When cubic ZrC (partner: SrTiO3(001)) is calculated with r2SCAN with HSE06's edges, the Schottky barrier for electrons against SrTiO3(001) by r2SCAN with HSE06's edges is 0.75 eV and the Schottky barrier for holes against SrTiO3(001) by r2SCAN with HSE06's edges is 2.58 eV.